Q: What heat capacity has been measured for I (mean over range, 273 to 373 K)?
A: 3.36 k_B per atom.